formula  symmetry  theory  remark  result
anatase-type SnO2  -  rigid-ion Morse (force field)  -  volume of the conventional unit cell (12 atoms) 158.7 Å³; volume per atom 13.23 Å³
CuAcSe2  #14  r²SCAN  -  volume of the conventional unit cell 421.4 Å³; number of atoms in the cell 16; volume per atom 26.34 Å³
Fe2Se3O9  #176  PBE0  -  volume of the unit cell 412.4 Å³; number of atoms in the cell 28; volume per atom 14.73 Å³
delafossite CuYO2  #166  r2SCAN+rVV10  -  cell volume V (hexagonal axes, 12 atoms) 182.2 Å³
IrCS4  P21/c  GGA-PBEsol  -  unit cell volume (Z = 2) 211.0 Å³
CuTlS2  P-4m2  B3LYP  -  unit cell volume (Z = 1) 94.48 Å³; volume per atom 23.62 Å³
C13H12N2O2  P21  r2SCAN+rVV10  -  volume of the unit cell (58 atoms) 524.3 Å³
ScTeI  Pmmn  r2SCAN+rVV10  -  conventional cell volume (6 atoms) 201.8 Å³; volume per atom 33.64 Å³
PtLi3  #225  r²SCAN  -  cell volume V (Z = 4) 219.8 Å³; volume per atom 13.74 Å³
SnCoCl6  #148  GGA-PBEsol  -  unit cell volume (hexagonal axes) 528.6 Å³; number of formula units Z 3; volume per atom 22.03 Å³
Cr3SnO8  C2/m  GGA-PBEsol  -  cell volume V 240.3 Å³; number of atoms in the cell 24; volume per atom 10.01 Å³
SrCaO4  #97  PET-OMAD-S (machine-learned potential)  -  unit cell volume 148.0 Å³; number of formula units Z 2
W4S4Te3Se  #8  rev-vdW-DF2  -  volume of the unit cell 502.0 Å³; number of formula units Z 2
N  #167  rev-vdW-DF2  -  volume of the conventional unit cell (hexagonal axes, 48 atoms) 978.7 Å³; volume per atom 20.39 Å³
Zr4Cr2Ti5Mn  Amm2  PET-OMat-S (machine-learned potential)  -  conventional cell volume 419.0 Å³; number of atoms in the cell 24; volume per atom 17.46 Å³
Sr4GeO6  #167  HSE  -  cell volume (hexagonal axes) 956.3 Å³; number of formula units Z 6; volume per atom 14.49 Å³
ZnNiSe2  #166  GGA-PBE  -  volume of the unit cell (hexagonal axes, Z = 3) 208.7 Å³
gamma′-PdFe3N  -  GGA-PBEsol  -  volume of the unit cell (5 atoms) 54.62 Å³; volume per atom 10.92 Å³
AlPdMg4  #97  GGA-PBEsol  -  unit cell volume (12 atoms) 233.0 Å³; volume per atom 19.42 Å³
Ga3In2P3As2  #160  HSE03  -  unit cell volume (hexagonal axes) 708.0 Å³; number of formula units Z 3
TaNbSb2  Imm2  GGA-PBE  -  volume of the conventional unit cell 171.3 Å³; number of formula units Z 2; volume per atom 21.42 Å³
Hf2Se3  C2/c  r²SCAN  -  unit cell volume 447.5 Å³; number of formula units Z 4
Pd3PtSr2  #166  rev-vdW-DF2  -  conventional cell volume (hexagonal axes, Z = 3) 361.3 Å³
NbTaAl2O8  #8  r2SCAN+D3(BJ)-ATM  -  unit cell volume 280.7 Å³; number of formula units Z 2
Sn4Pt  #68  PET-OMAD-S (machine-learned potential)  -  unit cell volume 468.2 Å³; number of formula units Z 4
AgLuSe2  #19  r2SCAN+rVV10  -  unit cell volume (Z = 4) 375.2 Å³
GaAu2TiLa  #119  HISS  -  volume of the unit cell 213.0 Å³; number of formula units Z 2
ZrAuInTe3  #11  SevenNet-l3i5 (machine-learned potential)  doubtful: it relaxed to a cell whose proportions differ from the given one's by over 8%  unit cell volume 352.4 Å³; number of atoms in the cell 12; volume per atom 29.37 Å³
Mn2KN2  #139  r²SCAN  -  unit cell volume (10 atoms) 151.4 Å³
Ir7Ru4Fe  #2  r²SCAN  -  conventional cell volume (12 atoms) 166.0 Å³
WAlN3  #11  GGA-PBEsol  -  unit cell volume 128.3 Å³; number of atoms in the cell 10
Rh2Ni5O8  #2  r2SCAN+U  -  unit-cell volume (Z = 1) 149.2 Å³